Calculated properties

[DFT (r2SCAN)] Nb6 Sb1 Ta1 (#200): 5d orbital population per Ta atom (occupied states) = 3.8, Ta 5d-band center vs. EF (occupied states) = -1.97 eV, 4d orbital population per Nb atom (occupied states) = 4.3, Nb 4d-band center vs. EF (occupied states) = -1.92 eV, 5s orbital population per Sb atom (occupied states) = 1.4, Sb 5s-band center vs. EF (occupied states) = -10.77 eV
[DFT (r2SCAN)] TiMoCN (P4/mmm): lowest zone-centre optic mode frequency (negative when imaginary) = 178.1 1/cm
[HSE06 + spin-orbit coupling] potassium hexafluorobromate (#166), electrons in the conduction band: Seebeck coefficient (1e+18 cm⁻³ doping, 600 K) = -816 μV/K, Seebeck coefficient (1e+19 cm⁻³ doping, 600 K) = -618 μV/K, Seebeck coefficient (1e+20 cm⁻³ doping, 600 K) = -419 μV/K, Seebeck coefficient (1e+21 cm⁻³ doping, 600 K) = -221 μV/K
[r2SCAN+rVV10] InSeF (C2/m), (100) surface, ending in Se over F, from the bulk band edges: surface ionization potential (IP) = 6.20 eV
[Boltzmann equation in PET-MAD, on a structure that the potential relaxed and DFT didn't] Al3 N5 Zn1 Zr1 (#156), temperature: 300: mean lattice thermal conductivity κL at room temperature (BTE, machine learning potential) = 30.16 W/(m·K), maximum directional lattice thermal conductivity κ_lat at room temperature (BTE with MLIP force constants) = 39.48 W/(m·K), lattice thermal conductivity along the least conductive direction at room temperature (BTE, machine-learned potential) = 11.52 W/(m·K), κL,max/κL,min at room temperature (MLIP, BTE) = 3.43, average isotopically pure lattice thermal conductivity at room temperature (BTE, machine-learning potential) = 30.99 W/(m·K), mode-averaged relative phonon linewidth ⟨Γ/ω⟩ (MLFF + BTE, 300 K) = 1.11 %
[DFT (r2SCAN)] Y2MoN3 (Pnma): atomic volume = 12.8 Å³ per atom
[DFT (r2SCAN)] V2CrRh5 (Pbam): mean Bader basin volume V_Bader of V = 9.4 Å^3, mean Bader basin volume V_Bader of Cr = 10.3 Å^3, mean Bader basin volume V_Bader of Rh = 15.8 Å^3
[DFT (r2SCAN)] Ga2 Ta2 Y1 (#139): ΔEf = -0.38 eV/atom